First-principles data

1. RbCuCrTe₂S (No. 11): r2SCAN+rVV10 net magnetization 0.21 T, Fermi-level spin polarization 39 %
2. C₂H₆KN₄O₄P (No. 43): r2SCAN+rVV10 vibrational free energy at 50 K 184 meV/atom, vibrational free energy at 100 K 183 meV/atom, vibrational free energy at 200 K 176 meV/atom, vibrational free energy at 298 K 165 meV/atom, vibrational free energy at 600 K 109 meV/atom
3. K3PmDy2Se6 (C2/m): r2SCAN+rVV10 formation energy per atom -2.05 eV/atom
4. Ca₆AgAl (No. 139): r2SCAN formation energy per atom -0.12 eV/atom
5. BeNiHfS₄ (No. 156): r2SCAN+rVV10 net magnetization 0.00 T, spin polarization ratio at the Fermi energy (absolute value) 8 %
6. Fe₄Pd₁₅Cu (No. 123): r2SCAN + spin-orbit coupling MCA constant -0.22 MJ/m³, magneto-crystalline anisotropy energy E_MCA -0.098 meV per magnetic atom, net spin magnetization 0.76 T
7. CdIn₂SnP₄ (No. 82): DD-r2SCANH with spin-orbit coupling minimum direct energy gap less the fundamental gap with the dielectric-dependent hybrid DD-r²SCANH 0.00 eV
8. YScInGa (P4mm): r2SCAN ε_1 at 633 nm -0.59, imaginary permittivity ε″ at 633 nm 25
9. Sr3RhO6 (C2/m): r2SCAN NN Rh–O separation 1.93 angstrom, NN Sr–O separation 2.39 angstrom
10. Hf₂AuC (No. 160): PBEsol (remark: without LO-TO splitting) top zone-centre optical mode 577 cm-1
11. Cs₄TeS (No. 123), (112) surface: r2SCAN γ_surf 0.19 J/m²
12. NiW₃B₄ (No. 8), [100]–[010] shear strain: +1.8%: r2SCAN lowest zone-center optical phonon frequency (negative if imaginary) 93.07 cm-1
13. TlCmTe₂ (No. 166): r2SCAN+rVV10 largest spin magnetic moment in an atom-centered sphere 6.85 μ_B
14. Y₃ScO₆ (No. 206), As_O: the study of a defect (r2SCAN, along one configuration coordinate) defect luminescence FWHM at 300 K 0.61 eV, Huang–Rhys parameter S of the defect center 17.0
15. NiPt₂Zn₃ (No. 123): r2SCAN plasma frequency ω_p 6.66 eV, Fermi-surface rms average of v_F 9.81 ×10⁵ m/s, ρλ 11.4 ×10⁻¹⁶ Ω m², minimum plasma frequency 6.24 eV, highest plasma frequency ω_p in any direction 7.42 eV, ρλ product along the best axis 9.52 ×10⁻¹⁶ Ω m²
16. Pd₃Au₁₂In (No. 123): r2SCAN lightness in the CIE L*a*b* color space 82, a* value 3, yellowness (b*) 7, chroma C* 7
17. LaNiAuGe₂ (No. 129): r2SCAN lightness in the CIE L*a*b* color space 75, a* value -3, yellowness (b*) 3, chroma C* 5
18. epsilon-FeSi-type NiSi: r2SCAN Ni 3d PDOS at E_F (states/eV/Ni atom) 0.34, Si 3p PDOS at E_F (states/eV/Si atom) 0.13
19. AgAlGeSe4 (I-4): r2SCAN+rVV10 and r2SCAN Fröhlich polaron coupling constant for holes 1.02, hole-polaron binding energy E_b 29 meV, hole effective mass including the polaron correction 1.3 m_0, ⟨ħω_LO⟩ 27 meV
20. Tc₃Se₄F (No. 2): r2SCAN+rVV10 ΔE_hull 0.0 meV/atom, cohesive energy E_c 4.85 eV/atom, crystal density 6.59 g/cc
21. C₆H₁₄F₂N₂O₁₀Sn₂ (No. 2), external pressure of 2 GPa: rVV10 electron effective mass 2.21 m_0
22. In₂Ga₂SbAs₃ (No. 5): HSE06 theoretical E_g 0.54 eV
23. α-ZrI₂, V_I, lattice site 2e (0.1, 0.25, 0.11), growth environment where the defect forms most readily: r2SCAN+rVV10 with HSE06 band edges formation energy for E_F in the middle of the band gap 1.56 eV
24. Pd₄Pt₁₆As₅Se₁₁ (No. 1): r2SCAN theoretical E_g 0.00 eV